First-principles data

Formula & Symmetry & Method & Remark & K/G & Longitudinal elastic wave velocity (v$_l$) [km/s] & Shear sound velocity [km/s] & Mean sound speed [km/s] & Debye temperature [K] & Minimum lattice contribution to the thermal conductivity [W/mK] \\
\hline
Ta$_2$Mn$_3$Co intermetallic & R$\bar{3}$m & DFT (r2SCAN) & metallic, and in good metals electrons carry most of the heat & 1.45 & 5.50 & 3.30 & 3.65 & 453 & 1.2 \\
magnesium rhodium zinc silicide MgRh$_2$Zn$_3$Si$_2$ & P3m1 & DFT (r2SCAN) & metallic, and in good metals electrons carry most of the heat & 1.95 & 5.81 & 3.20 & 3.57 & 432 & 1.1 \\
UB2O6 & C2/c & r2SCAN+rVV10 & - & 1.50 & 4.42 & 2.63 & 2.91 & 373 & 1.0 \\
Zr2Cr3Fe & Amm2 & DFT (r2SCAN) & metallic, and in good metals electrons carry most of the heat & 1.75 & 4.71 & 2.68 & 2.98 & 351 & 0.88 \\
palladium phosphide sulfide & Pbcn & r2SCAN+rVV10 & - & 2.18 & 4.70 & 2.51 & 2.80 & 318 & 0.78 \\
C$_8$H$_8$N$_{18}$O$_8$ & P$\bar{1}$ & r2SCAN+rVV10 & - & 2.63 & 3.91 & 1.97 & 2.20 & 306 & 0.95 \\
LuFeH5 & Cmcm & DFT (r2SCAN) & - & 1.63 & 4.75 & 2.76 & 3.06 & 469 & 1.5 \\
Zn$_2$Co$_5$SiB$_2$ & P4/mbm & DFT (r2SCAN) & metallic, and in good metals electrons carry most of the heat & 1.92 & 7.08 & 3.92 & 4.37 & 608 & 1.8 \\
Ir2GeAs & Pmc21 & DFT (r2SCAN) & metallic, and in good metals electrons carry most of the heat & 2.43 & 4.61 & 2.38 & 2.66 & 316 & 0.83 \\
TiFeNi$_2$ intermetallic & P4/mmm & DFT (r2SCAN) & metallic, and in good metals electrons carry most of the heat & 1.93 & 6.35 & 3.52 & 3.92 & 513 & 1.4 \\
Ca2Au4Ga3Ge & P-4m2 & DFT (r2SCAN) & metallic, and in good metals electrons carry most of the heat & 4.16 & 3.44 & 1.47 & 1.66 & 181 & 0.48 \\
barium gallium arsenide Ba$_7$Ga$_4$As$_9$ & Pmmn & r2SCAN+rVV10 & metallic, and in good metals electrons carry most of the heat & 1.95 & 3.67 & 2.02 & 2.26 & 218 & 0.45 \\
CrCa$_2$AsO$_6$ & P2$_1$/m & r2SCAN+U & - & 1.73 & 8.25 & 4.71 & 5.23 & 710 & 2.0 \\
A-site-ordered perovskite Mn$_4$Cu$_3$TmO$_{12}$ & - & r2SCAN+U & metallic, and in good metals electrons carry most of the heat & 2.06 & 7.38 & 4.00 & 4.47 & 629 & 1.9 \\
ScMgPdAg intermetallic & F$\bar{4}$3m & DFT (r2SCAN) & metallic, and in good metals electrons carry most of the heat & 3.01 & 4.57 & 2.20 & 2.47 & 281 & 0.73 \\
Mg$_2$Ag$_2$AsO$_6$ & C2/m & DFT (r2SCAN) & metallic, and in good metals electrons carry most of the heat & 2.24 & 5.06 & 2.68 & 2.99 & 387 & 1.1 \\